Calculated properties

Calculations on LiBe₂P₂N₅ (Cmc2₁) with r²SCAN yield a magnetic moment of 0.00 μ_B/atom.

Calculations on NaZnP (F-43m) with HSE yield a magnetic moment of 0.00 μ_B/atom.